LaMoF6 in C2/m, #12 by r2SCAN+U shifted to the HSE06 gap → direct absorption edge (α = 1 μm⁻¹) 4.77 eV, calculated onset–gap separation (E_onset − E_gap) 0.49 eV, direct absorption edge (α = 10 μm⁻¹) 7.84 eV, 589 nm absorption coefficient due to k-conserving transitions 0.00 per μm, ideal solar cell efficiency for a 0.5 μm thick absorber with direct absorption only 0.0 %